According to r2SCAN+D4, C2H2NCl2 (space group C2/m) has a theoretical energy gap of 2.90 eV.
At the DFT-HSE06 level, RbLu2AsS2 (space group P-3m1) shows a theoretical energy gap of 1.26 eV.